{"compound": "CuNa₂SbS₄", "space_group": "I4̄2m, tetragonal", "method": "PET-OMat-S (machine-learned potential)", "unit-cell volume [Å³]": 400.2, "number of formula units Z": 2}
{"compound": "ordered In₀.₂Al₀.₈P", "space_group": "I4̄, tetragonal", "method": "DFT-r2SCAN", "unit cell volume (20 atoms) [Å³]": 427.7}
{"compound": "Ga2AsBi", "space_group": "P-4m2", "method": "SCAN", "unit cell volume [Å³]": 90.30, "number of atoms in the cell": 4}
{"compound": "Pt₂TiZrSi₂", "space_group": "R3m, rhombohedral", "method": "PET-MAD-S 1.6 (machine-learned potential)", "volume of the unit cell (hexagonal axes, 18 atoms) [Å³]": 322.1}
{"compound": "Sn₂In₂O₇", "space_group": "C2/m, monoclinic", "method": "DFT-PBEsol", "unit cell volume [Å³]": 328.8, "number of atoms in the cell": 22}
{"compound": "Heusler-type trimanganese silicide", "method": "PBE0", "volume of the unit cell (16 atoms) [Å³]": 236.8, "volume per atom [Å³]": 14.80}
{"compound": "CrMgPb₂O₆", "space_group": "I4/m, tetragonal", "method": "DFT-PBEsol", "unit-cell volume [Å³]": 231.0, "number of formula units Z": 2}
{"compound": "ZnBe₄Ni₅", "space_group": "P4/mmm, tetragonal", "method": "DFT-r2SCAN", "unit-cell volume [Å³]": 92.50, "number of atoms in the cell": 10}
{"compound": "Au₂Ag₄Pd", "space_group": "Cmmm, orthorhombic", "method": "DFT-r2SCAN", "conventional cell volume [Å³]": 252.8, "number of atoms in the cell": 14, "volume per atom [Å³]": 18.06}
{"compound": "Rb3CrTe4", "space_group": "I-43m", "method": "N12", "volume of the unit cell [Å³]": 662.1, "number of atoms in the cell": 16, "volume per atom [Å³]": 41.38}
{"compound": "NiFrCl₃", "space_group": "P6₃/mmc, hexagonal", "method": "r2SCAN+U+rVV10", "unit cell volume [Å³]": 268.6, "number of atoms in the cell": 10, "volume per atom [Å³]": 26.86}
{"compound": "HgBaSe₂", "space_group": "Pbcm, orthorhombic", "method": "r2SCAN+rVV10", "unit cell volume [Å³]": 487.8, "number of formula units Z": 4, "volume per atom [Å³]": 30.49}
{"compound": "Pd₂W", "space_group": "Immm, orthorhombic", "method": "DFT-PBEsol", "cell volume V [Å³]": 87.59, "number of atoms in the cell": 6}
{"compound": "LiTaRuSi", "space_group": "F-43m", "method": "DFT-PBEsol", "cell volume V [Å³]": 214.4, "number of atoms in the cell": 16}
{"compound": "Fe2V2O7", "space_group": "C2/c", "method": "DFT-r2SCAN", "unit cell volume (Z = 4) [Å³]": 578.7, "volume per atom [Å³]": 13.15}
{"compound": "Mo₈Nb₂Ta", "space_group": "C2/m, monoclinic", "method": "DFT-PBEsol", "conventional cell volume [Å³]": 348.9, "number of atoms in the cell": 22}
{"compound": "lucabindiite (KAs₄O₆Cl)", "method": "DFT-PBEsol", "unit-cell volume (12 atoms) [Å³]": 213.9}
{"compound": "rhombohedral AlBiO₃", "method": "DFT-PBE", "unit cell volume (hexagonal axes) [Å³]": 345.9, "number of atoms in the cell": 30, "volume per atom [Å³]": 11.53}
{"compound": "NbTaO₅", "space_group": "P2/m, monoclinic", "method": "DFT-PBE", "conventional cell volume (14 atoms) [Å³]": 249.9}
{"compound": "Al₄CuIr₂Mo", "space_group": "P4mm, tetragonal", "method": "DFT-PBEsol", "volume of the unit cell (Z = 1) [Å³]": 109.0}
{"compound": "ZnAg₂GeSe₄", "space_group": "Fmm2, orthorhombic", "method": "DFT-PBEsol", "volume of the unit cell (Z = 4) [Å³]": 776.9}
{"compound": "PtVNb₆", "space_group": "Pm3̄, cubic", "method": "DFT-r2SCAN", "unit cell volume (8 atoms) [Å³]": 138.5}
{"compound": "In₂CaSi₂", "space_group": "P4mm, tetragonal", "method": "PET-OMat-S (machine-learned potential)", "cell volume V [Å³]": 142.5, "number of formula units Z": 1}
{"compound": "CaYSeS", "space_group": "R3m", "method": "DFT-PBEsol", "unit cell volume (hexagonal axes) [Å³]": 269.2, "number of atoms in the cell": 12, "volume per atom [Å³]": 22.43}
{"compound": "TaPt3", "space_group": "P21/m", "method": "r2SCAN+D4", "volume of the unit cell [Å³]": 248.0, "number of formula units Z": 4}
{"compound": "Cd2In2O5", "space_group": "R3m", "method": "DFT-PBEsol", "volume of the conventional unit cell (hexagonal axes) [Å³]": 394.5, "number of formula units Z": 3}
{"compound": "ZnCd₂BeS₄", "space_group": "R3m, rhombohedral", "method": "DFT-r2SCAN", "volume of the conventional unit cell (hexagonal axes) [Å³]": 504.7, "number of atoms in the cell": 24}
{"compound": "In₂CaSiGe", "space_group": "C2/m, monoclinic", "method": "PET-MAD-S 1.6 (machine-learned potential)", "cell volume V (Z = 4) [Å³]": 498.2}
{"compound": "BaMnO2", "space_group": "P3121", "method": "r2SCAN+U", "cell volume V [Å³]": 210.2, "number of formula units Z": 3}
{"compound": "MoS3", "space_group": "Imma", "method": "GFN1-xTB (tight binding)", "volume of the conventional unit cell (Z = 4) [Å³]": 310.3}
{"compound": "sodium trifluorostannate", "space_group": "P6₃mc, hexagonal", "method": "HSE06+D3", "unit cell volume [Å³]": 174.2, "number of formula units Z": 2}
{"compound": "Li2MgI4", "space_group": "Cmmm", "method": "vdW-DF2", "volume of the conventional unit cell (14 atoms) [Å³]": 451.8}